Calculations on RuC (P-6m2) with hybrid DFT (HSE06) (remark: doubtful: it includes the strain energy of another functional's geometry) yield an E_form of 0.6 eV per atom.
With DFT (LDA), we obtain for Y₃ScAg₄ (Im-3m) (remark: doubtful: it includes the strain energy of another functional's geometry) an E_form of -0.3 eV per atom.
Calculations on Ta₄Ir₅Zn (P4/mmm) with optPBE-vdW (remark: doubtful: it includes the strain energy of another functional's geometry) yield an E_form of -0.5 eV per atom.
Calculations on Rb₃Ag₂NiCl₉ (P-3m1) with r2SCAN+U+rVV10 yield an E_form of -1.4 eV per atom.
With DFT (r2SCAN), we obtain for Mg2IrZn3 (R-3m) an E_form of -0.4 eV per atom.
With WC, we obtain for Fe2Pt2NiAuCu2 (P-4m2) (1 + 1 superlattice) (remark: doubtful: it includes the strain energy of another functional's geometry) an E_form of -0.1 eV per atom.
Calculations on KInO₂ (R-3m) with hybrid DFT (HSE06) yield an E_form of -1.3 eV per atom.
Calculations on NiZnAs (F-43m) with DFT (PBEsol) yield an E_form of -0.3 eV per atom.
With DFT (r2SCAN), we obtain for MoFeB₂ (Amm2) an E_form of -0.3 eV per atom.